Computed values

AsBeGeP (Cc); r²SCAN (remark: signs depend on the cell's orientation); piezoelectric coefficient e31 0.14 C m⁻²; piezoelectric coefficient e32 -0.13 C m⁻²; piezoelectric coefficient e33 0.00 C m⁻²; piezoelectric coefficient e35 -0.01 C m⁻²
Ge2Si2VW (Cm); SevenNet-0 (machine-learned potential); lowest q = 0 optical phonon frequency ν_opt (minus sign if imaginary) 93.54 cm-1
Y2Ni6B (Fm-3m), (111) surface, 13.4 Å film; r²SCAN; specific surface energy 1.38 J/m2
CoP2Zr6 (P-62m); r²SCAN; bare conduction-electron plasma energy Ep 3.19 eV; minimum unscreened plasma energy over polarizations 2.30 eV; lowest-energy plasmon 17.99 eV; plasmonic figure of merit −ε′/ε″ at 633 nm 0.02; αs (opaque sample) 42 %; visible transmittance T_vis at a film thickness of 10 nm 22 %
MgMoN2 (P63/mmc), Mo_{N} center; r2SCAN with HSE06 band edges; spectral width of the emission at T = 300 K (e⁻ capture, initial q = 0) 0.24 eV
MoTe2 (P-6m2), two-dimensional (2D) nanosheet, layer count 4; r2SCAN+rVV10; cleavage energy Ecl 0.24 J/m2
FeO10Si4Sr (P4/ncc); r2SCAN+U shifted to the HSE06 gap; direct absorption onset at α = 1 μm⁻¹ 4.96 eV; theoretical blueshift of the absorption onset from the bandgap 0.74 eV; direct absorption onset at α = 10 μm⁻¹ 6.44 eV; direct absorption coefficient at 589 nm 0.00 per μm; theoretical maximum power conversion efficiency of a 0.5 μm thick solar cell from direct absorption 0.0 %
As4BeMgSn2 (I-4); r2SCAN+rVV10; average on-site harmonic force constant for magnesium 110 N/m; average on-site harmonic force constant for beryllium 105 N/m; average on-site harmonic force constant for tin 168 N/m; average on-site harmonic force constant for arsenic 150 N/m